trigonal InCrTeO6 (space group P-31c) | r2SCAN+U | constant-volume heat capacity (Cv, 50 K): 17.1 J/(mol K) | constant-volume heat capacity (Cv, 100 K): 54.9 J/(mol K) | constant-volume heat capacity (Cv, 200 K): 120.6 J/(mol K) | constant-volume heat capacity (Cv, 298 K): 161.1 J/(mol K) | constant-volume heat capacity (Cv, 600 K): 204.3 J/(mol K) | constant-volume heat capacity (Cv, 1000 K): 216.9 J/(mol K)
tetragonal Ca4SnS5 (space group I4) | DFT (r2SCAN) | constant-volume heat capacity (Cv, 50 K): 56 J/(mol K) | constant-volume heat capacity (Cv, 100 K): 147 J/(mol K) | constant-volume heat capacity (Cv, 200 K): 215 J/(mol K) | constant-volume heat capacity (Cv, 298 K): 233 J/(mol K) | constant-volume heat capacity (Cv, 600 K): 245 J/(mol K) | constant-volume heat capacity (Cv, 1000 K): 248 J/(mol K)
tetragonal Sr4BiNTe (space group I4mm) | r2SCAN+rVV10 | constant-volume heat capacity (Cv, 50 K): 84.7 J/(mol K) | constant-volume heat capacity (Cv, 100 K): 130.2 J/(mol K) | constant-volume heat capacity (Cv, 200 K): 158.2 J/(mol K) | constant-volume heat capacity (Cv, 298 K): 165.9 J/(mol K) | constant-volume heat capacity (Cv, 600 K): 172.2 J/(mol K) | constant-volume heat capacity (Cv, 1000 K): 173.6 J/(mol K)
monoclinic ZrW2O8 (space group C2/m) | r2SCAN+rVV10 | constant-volume heat capacity (Cv, 50 K): 41 J/(mol K) | constant-volume heat capacity (Cv, 100 K): 97 J/(mol K) | constant-volume heat capacity (Cv, 200 K): 166 J/(mol K) | constant-volume heat capacity (Cv, 298 K): 202 J/(mol K) | constant-volume heat capacity (Cv, 600 K): 249 J/(mol K) | constant-volume heat capacity (Cv, 1000 K): 264 J/(mol K) [measured: ZrW2O8 (α, P213): heat capacity 207.01 J/(mol K) (298.15 K)]